DFT results

3C-carborundum, B_Si–Hᵢ pair
functional: HSE06
remark: shallow levels aren't counted
lowest-energy charge state throughout the bandgap: 0 e